Calculated properties

ThCo2Si2 (I4/mmm)
functional: GGA-PBEsol
volume of the unit cell (Z = 2): 152.4 Å³
volume per atom: 15.24 Å³